SevenNet-0+D3(BJ) (machine-learned potential) predicts that rhombohedral CdThNAs (space group No. 166) (+1.5% uniaxial strain parallel to [11-20]) has a lowest optical phonon at the zone centre (negative if imaginary) of 55.56 cm⁻¹.

DFT (PBEsol) gives orthorhombic TiTe3Se (space group No. 40) a lowest optical phonon at the zone centre (negative if imaginary) of 62.93 cm⁻¹.

hybrid DFT (HSE06) predicts that cubic Cu3Pt (space group No. 221) (+1% uniaxial strain parallel to [110]) has a lowest optical phonon at the zone centre (negative if imaginary) of 136.2 cm⁻¹.

PET-OMat-S (machine-learned potential) gives monoclinic GaInAlBAs4 (space group No. 6) (6 GPa) a lowest optical phonon at the zone centre (negative if imaginary) of 43.97 cm⁻¹.

DFT (PBEsol) gives monoclinic Hf2In2O7 (space group No. 12) a lowest optical phonon at the zone centre (negative if imaginary) of 26.91 cm⁻¹.

DFT (r2SCAN) predicts that Cs2SeF2Cl4 (space group I4/mmm) (+1.5% uniaxial strain along [110]) has a lowest optical phonon at the zone centre (negative if imaginary) of -28.70 cm⁻¹, a mean electronic relative permittivity of 2.859 and a long-wavelength refractive index (mean over directions) of 1.691.

DFT (PBEsol) predicts that SnGe3C2 (space group Cm) (at 4 GPa) has a lowest optical phonon at the zone centre (negative if imaginary) of 68.86 cm⁻¹.

DFT (PBEsol) predicts that tetragonal YLiSe2 (space group No. 123) has a lowest optical phonon at the zone centre (negative if imaginary) of 61.41 cm⁻¹.

DFT (PBEsol) gives rhombohedral Hg3Pb4S6Se (space group No. 160) (1 GPa) a lowest optical phonon at the zone centre (negative if imaginary) of -27.61 cm⁻¹.

PET-MAD-S 1.6 (machine-learned potential) gives orthorhombic Nb2TaC2 (space group No. 71) a lowest optical phonon at the zone centre (negative if imaginary) of 122.0 cm⁻¹.

DFT (r2SCAN) gives TlSe-type GaInTe2 (+2% biaxial strain parallel to (110), zero out-of-plane strain) (remark: doubtful) a lowest optical phonon at the zone centre (negative if imaginary) of -35.28 cm⁻¹.

DFT (LDA) gives orthorhombic SnSe2 (space group No. 60) a lowest optical phonon at the zone centre (negative if imaginary) of -34.80 cm⁻¹.

SG4 predicts that rhombohedral Al5GaN5P (space group No. 146) has a lowest optical phonon at the zone centre (negative if imaginary) of 162.4 cm⁻¹.

DFT (PBEsol) gives SrPdP (space group I41md) a lowest optical phonon at the zone centre (negative if imaginary) of 102.9 cm⁻¹.

GFN1-xTB (tight binding) gives InAl2P3 (space group I-4m2) a lowest optical phonon at the zone centre (negative if imaginary) of 70.59 cm⁻¹.

MACE-MPA-0 (machine-learned potential) predicts that SrCO3 (space group R3m) has a lowest optical phonon at the zone centre (negative if imaginary) of 48.35 cm⁻¹.

PET-OMat-S (machine-learned potential) gives trigonal Al8Zr3Lu (space group No. 156) a lowest optical phonon at the zone centre (negative if imaginary) of 104.7 cm⁻¹.

DFT (PBEsol) predicts that trigonal Co2SrP2 (space group No. 154) has a lowest optical phonon at the zone centre (negative if imaginary) of 117.5 cm⁻¹.

DFT (PBEsol) predicts that orthorhombic Cu2Na2SSe (space group No. 38) has a lowest optical phonon at the zone centre (negative if imaginary) of 10.02 cm⁻¹.

hybrid DFT (HSE06) gives Heusler Co2MnSi (space group No. 225) ((110) in-plane biaxial strain of +4.5%) a lowest optical phonon at the zone centre (negative if imaginary) of 208.3 cm⁻¹.

DFT (PBEsol) predicts that monoclinic Sn2Pb2SeSTe2 (space group No. 6) has a lowest optical phonon at the zone centre (negative if imaginary) of 22.36 cm⁻¹.

PET-MAD-S 1.6+D3(BJ) (machine-learned potential) predicts that KRbMg3GeP4 (space group P2) (+2.4% uniaxial strain along [001], other dimensions held) has a lowest optical phonon at the zone centre (negative if imaginary) of 57.15 cm⁻¹.

r2SCAN+D3(BJ) predicts that rhombohedral Se4O9 (space group No. 148) ((0001) in-plane biaxial strain of -2%) has a lowest optical phonon at the zone centre (negative if imaginary) of 71.58 cm⁻¹.

BEEF-vdW predicts that chalcopyrite GaCuTe2 has a lowest optical phonon at the zone centre (negative if imaginary) of 52.37 cm⁻¹.

rVV10 gives triclinic Bi3SbS4Br4 (space group No. 1) (+2.4% biaxial strain parallel to (100), zero out-of-plane strain) a lowest optical phonon at the zone centre (negative if imaginary) of 31.77 cm⁻¹.

PET-MAD-S 1.6 (machine-learned potential) predicts that Zr2BiSb (space group R3m) has a lowest optical phonon at the zone centre (negative if imaginary) of 107.9 cm⁻¹.

DFT (PBEsol) predicts that tetragonal BaGe3Si (space group No. 107) has a lowest optical phonon at the zone centre (negative if imaginary) of 80.42 cm⁻¹.

PET-MAD-S 1.6 (machine-learned potential) gives tetragonal PbCs2Cl2At2 (space group No. 139) a lowest optical phonon at the zone centre (negative if imaginary) of 28.82 cm⁻¹.

PET-OMat-S (machine-learned potential) predicts that orthorhombic ThTeF2 (space group No. 59) (-0.8% uniaxial strain parallel to [001]) has a lowest optical phonon at the zone centre (negative if imaginary) of 55.51 cm⁻¹.

hybrid DFT (HSE06) gives tetragonal Ga4ScN5 (space group No. 87) a lowest optical phonon at the zone centre (negative if imaginary) of 63.56 cm⁻¹.

SevenNet-l3i5 (machine-learned potential) predicts that triclinic AlGaZnSeTe3 (space group No. 1) (same cell size and shape as ZnInAlSeTe3) has a lowest optical phonon at the zone centre (negative if imaginary) of 62.81 cm⁻¹.

MACE-MPA-0 (machine-learned potential) gives NaCuSe (space group Cmme) (remark: doubtful: it relaxed to a cell whose proportions differ from the given one's by over 8%) a lowest optical phonon at the zone centre (negative if imaginary) of 68.45 cm⁻¹.